First-principles data

Zr2Ti2GeSi (space group No. 99) | PET-OMat-S (machine-learned potential) | formation energy -0.76 eV per atom